Simulation summary

| Compound | Space group | Method | Remark | Result |
|---|---|---|---|---|
| amorphous Al$_{0.53}$Hf$_{0.47}$O$_{0.832}$N$_{0.602}$ | - | r2SCAN+rVV10 | a learned potential made the glass; this method failed its lab check; its conductivities tend to be low | vibrational thermal conductivity at 600 K in the Allen–Feldman model 1.04 W/(m K) |
| Fe$_2$GeI$_8$ | No. 12 | r2SCAN+U+rVV10 | - | effective mass of electrons 8.40 m0 |
| AgYOTe | No. 166 | evGW0@r2SCAN | - | calculated bandgap 0.93 eV |
| Mg2Al2Se5 | P-3m1 | r2SCAN+SOC | - | electrical conductivity per relaxation time σ/τ of the undoped material at 900 K 0.00013 ×10¹⁸ per Ω m s |